First-principles data

LiVF3 (space group R3c) by r2SCAN+U -> energy above hull 23 meV/atom, density 3.51 g/cm³
CuInTeS (space group I2$_1$2$_1$2$_1$), (101)-oriented surface, Cu termination above Te, from the bulk band edges by r2SCAN+rVV10 -> surface ionization energy 4.86 eV
WMo$_2$S$_6$ (space group P$\bar{6}$m2) by r2SCAN and r2SCAN+rVV10 -> static dielectric constant 10.9
Cd$_2$SSe (space group I4$_1$/amd) by DFT (PBEsol) -> density of states within about 0.4 eV of the Fermi level 0.279 states/eV per atom
GdV$_2$O$_4$ (space group C2) by hybrid DFT (HSE06) -> calculated band gap 1.49 eV
Zr$_2$AuCu (space group Cmmm) by DFT (PBEsol) -> lowest optical phonon at the zone centre (negative if imaginary) 61.87 cm⁻¹
BiAlBr$_6$ (space group P$\bar{1}$), hole transport by HSE06+SOC -> Seebeck coefficient at 600 K (doping 1e+18 per cm³) 748 μV/K, Seebeck coefficient at 600 K (doping 1e+19 per cm³) 549 μV/K, Seebeck coefficient at 600 K (doping 1e+20 per cm³) 352 μV/K, Seebeck coefficient at 600 K (doping 1e+21 per cm³) 157 μV/K
Zr$_4$Ti (space group Ibam) by DFT (r2SCAN) -> plasma frequency 2.41 eV, rms Fermi velocity 2.25 ×10⁵ m/s, resistivity times mean free path 20.5 ×10⁻¹⁶ Ω m², lowest plasma frequency 2.35 eV, highest plasma frequency 2.49 eV, resistivity times mean free path along best axis 18.7 ×10⁻¹⁶ Ω m²
AgCr(SeO3)2 (space group R-3) by DFT (r2SCAN) -> density 5.33 g/cm³, energy above competing phases 106 meV/atom, cohesive energy 3.90 eV/atom
Ba2SrCaTe4 (space group P2/m) by r2SCAN and r2SCAN+rVV10 -> electronic permittivity 5.57, ionic permittivity 5.65, refractive index 2.36, birefringence 0.015, reflectance below the gap 0.164, electronic polarisability 44.6 Å³ per formula unit
Th$_2$Pd (space group I4/mcm) by PBEsol+SOC -> superconducting gap 0.32 meV, gap spread 24 %, London penetration depth 77 nm, coherence length 120 nm, Sommerfeld coefficient with phonon enhancement 14 mJ/(K² mol of formula units), states of both spins at Fermi level 1.16 per eV per atom
Ba4SbOTe (space group Cmcm) by r2SCAN+rVV10 -> electrons per atom (filled shells, Ba 5p) 5.9, band centre from the Fermi level (filled shells, Ba 5p) -14.86 eV, electrons per atom (filled shells, Sb 5s) 1.8, band centre from the Fermi level (filled shells, Sb 5s) -9.28 eV, electrons per atom (filled shells, Sb 5p) 4.8, band centre from the Fermi level (filled shells, Sb 5p) -2.50 eV
CrNi5Zn4 (space group P4/mmm) by DFT (r2SCAN) -> field gradient Vzz (Cr) -0.78 ×10²¹ V/m², field gradient's asymmetry (Cr) 0.00, quadrupole coupling size (Cr) 2.82 MHz, highest NQR line (Cr) 1.41 MHz
Zr$_6$FeIn$_2$ (space group P$\bar{6}$2m) by r2SCAN+SOC -> magnetic anisotropy constant 0.13 MJ/m³, magnetic anisotropy energy 0.16 meV per magnetic atom
cubic LaTe (100)/monoclinic MgWO$_4$ (11$\bar{1}$) by r2SCAN+rVV10 -> shortest distance across 2.28 Å, interface dipole -1.46 eV
NH4LiZnBr4 (space group Pna21) by hybrid DFT (HSE06) -> calculated least direct gap 5.28 eV